Within DFT (r2SCAN), NiV3S6 (C2/m) is found to have a density ρ of 4.01 g/cm3, a formation energy with respect to competing phases of 41 meV/atom, an E_coh of 4.64 eV per atom and a D(EF) of 0.35 per eV per atom. Within DFT (r2SCAN), rhombohedral RbLaRu2O6 (R32, no. 155) is found to have a density ρ of 7.01 g/cm3, an E_coh of 5.29 eV per atom and a D(EF) of 0.26 per eV per atom. Within DFT (PBE), Ca2As (I4/mmm) is found to have a density ρ of 3.11 g/cm3, a formation energy with respect to competing phases of 43 meV/atom, an E_coh of 3.21 eV per atom and a D(EF) of 0.29 per eV per atom. Within DFT (r2SCAN), tetragonal UPdAs2 (P4/nmm, no. 129) is found to have a density ρ of 10.60 g/cm3, a formation energy with respect to competing phases of -20 meV/atom, an E_coh of 4.63 eV per atom and a D(EF) of 0.43 per eV per atom. Within DFT (r2SCAN), cubic LiIrGa2 (Fm-3m, no. 225) is found to have a density ρ of 10.27 g/cm3, an E_coh of 4.13 eV per atom and a D(EF) of 0.36 per eV per atom. Within DFT (r2SCAN), ScZrON (P4/mmm) is found to have a density ρ of 5.95 g/cm3, a formation energy with respect to competing phases of 157 meV/atom, an E_coh of 6.83 eV per atom and a D(EF) of 0.40 per eV per atom. Within DFT (PBE), glaserite-type K3LuV2O8 is found to have a density ρ of 3.71 g/cm3, a formation energy with respect to competing phases of -31 meV/atom and an E_coh of 5.62 eV per atom. Be6Fe2O9 (Cm) was studied in r2SCAN+U, where its density ρ equals 3.59 g/cm3. Within DFT (r2SCAN), orthorhombic MgRhSi (Pnma, no. 62) is found to have a density ρ of 5.62 g/cm3, a formation energy with respect to competing phases of -67 meV/atom, an E_coh of 4.69 eV per atom and a D(EF) of 0.37 per eV per atom. tetragonal LuSb2O4Br (P4/mmm, no. 123) was studied in DFT (r2SCAN), where its density ρ equals 7.29 g/cm3, its formation energy with respect to competing phases equals -19 meV/atom and its E_coh equals 4.89 eV per atom. orthorhombic CoPtRh2O6 (Cmmm, no. 65) was studied in r2SCAN+U, where its density ρ equals 8.41 g/cm3 and its D(EF) equals 0.401 per eV per atom. hexagonal MgFeNi2B2 (P6_2, no. 171) (non-spin-polarized) was studied in DFT (r2SCAN), where its density ρ equals 6.17 g/cm3, its E_coh equals 4.89 eV per atom and its D(EF) equals 0.771 per eV per atom. orthorhombic ScNiGa2 (Cmcm, no. 63) was studied in DFT (r2SCAN), where its density ρ equals 6.60 g/cm3, its formation energy with respect to competing phases equals -44 meV/atom, its E_coh equals 4.28 eV per atom and its D(EF) equals 0.37 per eV per atom. Within r2SCAN+U, orthorhombic NaV2F6 (Pmn2_1, no. 31) is found to have a density ρ of 3.46 g/cm3. Within DFT (r2SCAN), rhombohedral Na2PbTeO6 (R-3, no. 148) is found to have a density ρ of 6.42 g/cm3, a formation energy with respect to competing phases of 41 meV/atom and an E_coh of 3.78 eV per atom. As measured, CuCl2(H2O)2 (eriochalcite, Pmna) has a density of 2.5 g/cm³. monoclinic CuCl2·2H2O (C2/m, no. 12) was studied in r2SCAN+rVV10, where its density ρ equals 2.65 g/cm3, its formation energy with respect to competing phases equals 3 meV/atom and its E_coh equals 3.40 eV per atom.